r²SCAN+rVV10 run on Hg1 I6 Nb1 (space group C2/m) finished: formation energy = -0.44 eV atom⁻¹
r²SCAN+rVV10 run on K2AgAuCl6 (space group C2/m) finished: distance between the nearest gold and chlorine atoms = 2.33 Å, distance between the nearest silver and chlorine atoms = 2.42 Å, distance between the nearest potassium and chlorine atoms = 3.18 Å
r²SCAN+U+rVV10 run on Ba1 Cl6 K1 V1 (space group P-31c) finished: ΔE_hull = 71 meV/atom, theoretical density = 2.74 g/cm³
DFT (r2SCAN) run on Cr6 Ge6 Sr1 (space group Amm2) finished: K0 = 80 GPa
DFT (r2SCAN) run on a-(SiO2)0.642(Al2O3)0.258(TiO2)0.101 (remark: a learned potential made the glass) finished: energy of formation per atom = -2.997 eV atom⁻¹
DFT (r2SCAN) run on N3 Ta2 V4 Zn3 (space group C2/c) finished: mean Bader atomic volume of tantalum = 15.5 Å³, mean Bader atomic volume of vanadium = 9.4 Å³, mean Bader atomic volume of zinc = 14.8 Å³, mean Bader atomic volume of nitrogen = 9.4 Å³
r²SCAN+U run on Cl1 Cr1 O4 Sr2 (space group Pbcm) finished: electron band mass = 4.60 m_e
r²SCAN+U run on As1 Na3 Ni3 O8 (space group P-1) finished: cell volume per atom = 10.7 Å³ per atom
DFT (r2SCAN) run on Ag3GeF8 (space group C222) finished: paramagnetic Curie–Weiss temperature = 119 K
DFT (r2SCAN) run on Bi1 Lu1 O3 (space group R-3) (remark: without LO-TO splitting) finished: highest-frequency Γ mode without LO–TO splitting = 572 cm^-1
hybrid DFT (HSE06) run on C15H11ClLiN3O4 (space group P-1) finished: calculated smallest direct band-gap energy Eg,dir = 3.67 eV, calculated band gap with SOC = 3.61 eV
r²SCAN+U+rVV10 shifted to the HSE06 gap run on Ce1 Fe1 I6 (space group P-31m) finished: calculated absorption onset relative to the band gap = 0.22 eV, E_onset (direct absorption, α = 10/μm) = 2.06 eV, α_direct at λ = 589 nm = 13 per μm, ideal solar cell efficiency η (thickness L = 0.5 μm, direct absorption) = 23.7 %